Q: What does r2SCAN give for Y5Ge4 (Cmce, No. 64)?
A: The unit cell volume (Z = 4) is 877.0 Å³ and the volume per atom is 24.36 Å³.

Task: estimate the HSE06 result for Co2WSi2 (I4/mmm, No. 139).
Answer: unit cell volume 119.5 Å³ and number of formula units Z 2

Q: What does r²SCAN+rVV10 give for Cs4SnSeCl4 (C2/m)?
A: The unit cell volume is 1542 Å³ and the number of atoms in the cell is 40.

Task: estimate the r2SCAN result for 84R-silicon carbide (R3m, No. 160).
Answer: unit cell volume (hexagonal axes) 1735 Å³ and number of formula units Z 84

Q: What does PBEsol give for Ba2In7Sn (P-4m2, No. 115)?
A: The unit cell volume is 294.0 Å³ and the number of formula units Z is 1.

Task: estimate the GFN1-xTB (tight binding) result for ordered Ga0.75Al0.25As0.75Sb0.25 (R3m, No. 160).
Answer: unit cell volume (hexagonal axes, 24 atoms) 589.5 Å³

Task: estimate the r2SCAN result for NaSr4O4F (I4/m, No. 87).
Answer: unit cell volume 334.0 Å³ and number of atoms in the cell 20

Q: What does EAM (force field) give for body-centered cubic molybdenum?
A: The unit cell volume (2 atoms) is 31.26 Å³.